{"formula": "cubic ordered Zn0.75Hg0.25Te", "sg": "P-43m", "xc": "LDA", "remark": "doubtful: it includes the strain energy of another functional's geometry", "energy of mixing ΔE_mix (reference states: ZnTe and HgTe, both in space group F-43m) [meV atom⁻¹]": 9.753}